Calculated properties

HSE06 hybrid DFT gives K<sub>4</sub>Cu<sub>4</sub>SeS<sub>3</sub> in Imm2 a calculated VBM–CBM gap of 1.45 eV.